Calculated properties

With DFT (r2SCAN), we obtain for N6TaY3Zr2 (C2/m, No. 12) an EFG Vzz (Zr) of 0.95 ×10²¹ V/m², a ηQ(Zr) of 0.13, a Zr NQCC (absolute value) of 4.05 MHz, a highest zero-field quadrupole resonance frequency of the Zr nuclei of 1.21 MHz, an EFG Vzz (Ta) of -1.82 ×10²¹ V/m² and a ηQ(Ta) of 1. With r2SCAN with HSE06 band edges, we obtain for yttrium incorporated on the barium sublattice (YBa) in Ba2CaF6 (Immm, No. 71) (in the growth that favours it most) a formation energy E_f of the defect with charge +1 for a Fermi level at the top of the valence band of -7.13 eV, a formation energy E_f of the defect with charge 0 for a Fermi level at the top of the valence band of 0.69 eV, a formation energy E_f of the defect with charge -1 for a Fermi level at the top of the valence band of 8.69 eV, a formation energy E_f of the defect with charge -2 for a Fermi level at the top of the valence band of 16.95 eV and a formation energy E_f of the defect with charge -3 for a Fermi level at the top of the valence band of 25.66 eV. Calculations on O7Rb2Se3 (P-1, No. 2) with DFT (r2SCAN) yield a distance to the convex hull of 0.0 meV per atom, a cohesive energy of the solid of 3.60 eV atom⁻¹ and a crystallographic density Dx of 3.73 g/cc. With r2SCAN shifted to the HSE06 gap, we obtain for AuAlS2 (R-3m) a refractive index extrapolated to infinite wavelength of 2.62, an ε_inf of 6.86, an optical constant n at 589 nm of 2.79, a long-wavelength Δn of 0.287, a birefringence value (Δn) at λ = 589 nm of 0.272 and a lowest photon energy with direct absorption coefficient α_dir ≥ 1 μm⁻¹ of 3.04 eV. With DFT (PBEsol), we obtain for AsMo2P (Pmn2_1, No. 31) a frequency of the lowest Γ-point optical mode (negative values denote imaginary frequencies) of 139.8 1/cm, an electron-phonon coupling constant λ of 0.429 and a mean free path of electrons at 300 K of 3.837 nm. Calculations on Bi2IO4Pr (P4/mmm, No. 123) with DFT (r2SCAN) yield a percentage lattice strain Δa/a at 1% volume dilatation of 0.18 and a percent expansion of the c axis for 1% volume expansion of 0.64. With DFT (LDA), we obtain for 2H-WS2 (P63/mmc) (-3% uniaxial strain along [1-100]) a strain energy of 13.01 meV per atom and an axial stress under uniaxial loading (tensile positive) of -8.156 GPa. With DFT (r2SCAN), we obtain for As3GaIn3Sb (P3m1, No. 156) (remark: without LO-TO splitting) a maximum zone-center phonon frequency (no LO-TO splitting) of 241 1/cm. With r2SCAN with HSE06 band edges, we obtain for nitrogen incorporated on the oxygen sublattice (NO) in Cu2MoO4 (Fddd, No. 70) (in the growth that favours it most) a formation energy E_f of the defect with charge 0 for a Fermi level at the top of the valence band of 2.69 eV and a formation energy E_f of the defect with charge -1 for a Fermi level at the top of the valence band of 3.59 eV. With DFT (r2SCAN), we obtain for La8Pt2Rh3 (C2/m, No. 12) a ρ × λ (worst axis) of 41.9 ×10⁻¹⁶ Ω m². Calculations on LiAlB4C4 (P63mc) with hybrid DFT (HSE06) yield a calculated band gap of 1.5 eV. With DFT (r2SCAN), we obtain for Pd4Sn4Sr3 (Immm, No. 71) an interband imaginary permittivity ε″ at 3 eV of 5.8 and an interband imaginary permittivity ε″ at 5 eV of 5.4. With DFT (r2SCAN), we obtain for Fe2ZnZr2 (Immm, No. 71) an average Fe spin magnetic moment within the atomic sphere of 2.04 μ_B. With r2SCAN+rVV10, we obtain for amorphous HfO2-SiO2 (molar ratio 69:31) (remark: a learned potential made the glass) a mass density ρm of 7.11 g/cc. Calculations on AsCuF7 (Imma, No. 74) with DFT (r2SCAN) yield a ratio of bulk modulus to shear modulus of 1.59, a longitudinal sound velocity vL of 3.13 km/s, a transverse speed of sound of 1.83 km/s, an average elastic wave velocity vm of 2.03 km/s, a Debye temp. of 250 K and a κL,min of 0.65 W/m-K. With DFT (PBEsol), we obtain for TaCoNiCu (Pmmm) (on the lattice of TaRuNiCu) a frequency of the lowest Γ-point optical mode (negative values denote imaginary frequencies) of 113.1 1/cm. Calculations on Mg6Sb2N (Fm-3m) with DFT (r2SCAN) yield an EFG Vzz (Mg) of -2.48 ×10²¹ V/m², a ηQ(Mg) of 0.00, a Mg NQCC (absolute value) of 11.9 MHz, a highest zero-field quadrupole resonance frequency of the Mg nuclei of 3.58 MHz, an EFG Vzz (Sb) of 0.00 ×10²¹ V/m² and an EFG Vzz (N) of 0.00 ×10²¹ V/m². With r2SCAN+rVV10, we obtain for HgCl2·H2O (Cmc2_1, No. 36) a c-axis hole mass mh,c of 0.99 m₀, an effective mass of holes in the b direction of 6.3 m₀ and a hole effective mass along a of 12 m₀. With DFT (r2SCAN), we obtain for C2SiTi2W (P6_3/mmc, No. 194) a V/N of 12 Å3/atom. With DFT (PBEsol), we obtain for AsBa4BiMg2Sb2 (Pm, No. 6) a heat of formation of -0.9 eV atom⁻¹. With vdW-DF-cx, we obtain for A15 vanadium-gallium (Pm-3n, No. 223) a V/N of 13 Å3/atom. With hybrid DFT (HSE06), we obtain for Br6IrNaRb (P312, No. 149) a calculated minimum vertical gap between the valence and conduction bands of 1.15 eV. With DFT (r2SCAN), we obtain for uranium borocarbide (Cmcm, No. 63) (+2.4% biaxial strain in the (001) plane) a calculated band gap of 0.0 eV. Calculations on the (11-1) surface plane of Cu2GdO4 (C2/c, No. 15) (outermost layer O, subsurface O and 3 Cu) with DFT (r2SCAN) yield a vacuum work function of 6.5 eV.